DFT results

Task: estimate the phonons alone in r2SCAN, at 300 K result for Ge1 Ir1 Sc1 (Pnma, no. 62).
Answer: electronic mean free path ℓ at T = 300 K calculated with r²SCAN 5.8 nm